Computed values

formula & symmetry & theory & remark & result \\
\hline
hexagonal Co4Ni3 & P6_3/m & GGA-PBEsol & - & unit cell volume 145.4 Å³; number of formula units Z 2; volume per atom 10.39 Å³ \\
monoclinic Sc2Cr2CSi2 & C2/m & SevenNet-l3i5 (machine-learned potential) & doubtful: it relaxed to a cell whose proportions differ from the given one's by over 8% & unit cell volume 196.6 Å³; number of atoms in the cell 14; volume per atom 14.04 Å³ \\
Y3PtNi2 & P4/mmm & optPBE-vdW & - & unit cell volume 121.3 Å³; number of formula units Z 1 \\
tetragonal Hf3Nb5Ru4 & I4/mmm & HSE & - & volume of the unit cell 413.3 Å³; number of formula units Z 2 \\